Simulation summary

At the r2SCAN+rVV10 level, Ba4Sb2F (I4/mmm) shows a states at the Fermi level per eV per atom of its element (Ba 5d) of 1.14, a states at the Fermi level per eV per atom of its element (Sb 5s) of 0.007, a states at the Fermi level per eV per atom of its element (Sb 5p) of 0.084 and a states at the Fermi level per eV per atom of its element (F 2p) of 0.036. At the r2SCAN with spin–orbit coupling level, electrons in Mg3CrN4 (Pmn21) shows a highest power factor over relaxation time (300 K) of 18 ×10¹⁰ W/(m K² s), a highest power factor over relaxation time (600 K) of 27 ×10¹⁰ W/(m K² s) and a highest power factor over relaxation time (900 K) of 28 ×10¹⁰ W/(m K² s). According to r2SCAN shifted to the HSE06 gap, SmAsO4 (I41/a) has a refractive index at 589 nm (across c) of 1.90 and a refractive index at 589 nm (along c) of 1.88. At the r2SCAN+rVV10 level, RhVS3 (R-3) shows a magnetic moment of 0.40 μB/atom. At the r²SCAN level, Ba4ScRu3O12 (R-3m) shows a shear modulus of 47.6 GPa, a Young's modulus of 127 GPa, a Poisson ratio of 0.33, a density of 6.50 g/cm³, a hydrostatic bulk modulus of 124 GPa and a universal anisotropy index of 0.81. According to r²SCAN, Zn2TeS (P-4m2) has a formation energy of -0.71 eV/atom. According to BLYP, PtCoGeSi (Pm) has a volume of 15.3 Å³/atom. According to r2SCANh, Ca23YPaW7O48 (P-1) has a volume of 13.0 Å³/atom. At the r²SCAN level, SrIrSbO6 (P-31c) shows an electron effective mass of 22.00 m_e. According to RPBE, the (11-20) facet of LiMg3Zn (R3m) has an adsorption energy of Cl by RPBE of -1.941 eV. According to r²SCAN, Yb2PdGe6 (Cmce) has a states at the Fermi level of 0.61 per eV per atom. According to PBEsol, cubic calcium titanate (Pm-3m) has an onset of strong absorption (10 per μm) of 2.761 eV, a reflectance at 589 nm of 20.97 %, a refractive index at 589 nm of 2.689, an extinction coefficient at 589 nm of 0.000 and a refractive index at 193 nm of 2.156. As measured, CaTiO3 (perovskite, Pnma) has a refractive index of 2.34 (natural mineral). According to r²SCAN, Cs2RhAgH6 (P-3m1) has an elastic constant (C11) of 30.9 GPa, an elastic constant (C12) of 12.9 GPa, an elastic constant (C13) of 1.8 GPa, an elastic constant (C33) of 114 GPa, an elastic constant (C44) of 2.6 GPa and an elastic constant (C14) of -0.6 GPa. At the r2SCAN shifted to the HSE06 gap level, yttrium oxyfluoride (Fddd) shows an onset of direct absorption at 1 per μm of 6.86 eV, a calculated onset above band gap of 0.20 eV, an onset of direct absorption at 10 per μm of 7.65 eV, a direct absorption at 589 nm of 0.00 per μm and an efficiency of an ideal solar cell 0.5 μm thick by direct absorption of 0.0 %. According to PBEsol, Ge9C (R3m) has a calculated band gap of 0.00 eV. At the PET-MAD-S 1.6 (machine-learned potential) level, InGa6As7 (I-4m2) shows a lowest optical phonon at the zone centre (negative if imaginary) of 43.32 cm⁻¹, a mean lattice thermal conductivity at 300 K of 20.55 W/(m K), a lattice thermal conductivity across the c axis at 300 K of 24.37 W/(m K) and a mean lattice thermal conductivity at 300 K with a single isotope of each element of 20.84 W/(m K).